Simulation summary

| formula | space group | functional | result |
|---|---|---|---|
| TbCr4Al8 intermetallic | I4/mmm | r2SCAN | energy above hull (E_hull) 0.0 meV/atom; electronic density of states at the Fermi level N(EF) 0.28 per eV per atom; band value of the electronic specific heat coefficient 8.5 mJ/(mol K²); crystal density 4.59 g/cm3; total magnetization excluding 4f moments 0.00 μB per formula unit |
| HfTiWPd | P4mm | PBEsol+DMFT | γel 6.764 mJ/(mol K²) |
| manganese zirconium nitride MnZr5N6 | C2/m | r2SCAN | energy above hull (E_hull) 18 meV/atom; cohesion energy 6.76 eV per atom; electronic density of states at the Fermi level N(EF) 0.29 per eV per atom; band value of the electronic specific heat coefficient 8.0 mJ/(mol K²); crystal density 6.93 g/cm3 |
| Pr2Fe2Si2C | C2/m | r2SCAN | energy above hull (E_hull) 0.0 meV/atom; electronic density of states at the Fermi level N(EF) 0.28 per eV per atom; band value of the electronic specific heat coefficient 4.69 mJ/(mol K²); crystal density 6.23 g/cm3; total magnetization excluding 4f moments 0.00 μB per formula unit |
| Sc11Zn4Al9 intermetallic | Cmmm | r2SCAN | energy above hull (E_hull) 21 meV/atom; cohesion energy 3.89 eV per atom; electronic density of states at the Fermi level N(EF) 0.50 per eV per atom; band value of the electronic specific heat coefficient 28.3 mJ/(mol K²); crystal density 3.68 g/cm3 |
| K6PtAs2 | R-3m | r²SCAN+rVV10 | energy above hull (E_hull) 23 meV/atom; cohesion energy 2.41 eV per atom; electronic density of states at the Fermi level N(EF) 0.04 per eV per atom; band value of the electronic specific heat coefficient 0.81 mJ/(mol K²); crystal density 3.46 g/cm3; SOC-corrected formation energy -0.423 eV per atom |
| VRhIr2 | Ama2 | r2SCAN | energy above hull (E_hull) 0.0 meV/atom; cohesion energy 6.61 eV per atom; electronic density of states at the Fermi level N(EF) 0.41 per eV per atom; band value of the electronic specific heat coefficient 3.88 mJ/(mol K²); crystal density 16.37 g/cm3; SOC-corrected formation energy -0.520 eV per atom |
| platinum palladium germanide PtPdGe4 | P4/mmm | PBEsol+DMFT | γel 5.382 mJ/(mol K²) |